NiMn2Te2 (space group #72) | r2SCAN+rVV10 | electric field gradient (EFG) V_zz at nickel nuclei: -0.34 ×10²¹ V/m² | EFG asymmetry (Ni): 0.43 | Ni NQCC (absolute value): 1.33 MHz | highest NQR transition frequency for Ni: 0.685 MHz | electric field gradient (EFG) V_zz at manganese nuclei: 4.04 ×10²¹ V/m² | EFG asymmetry (Mn): 0.72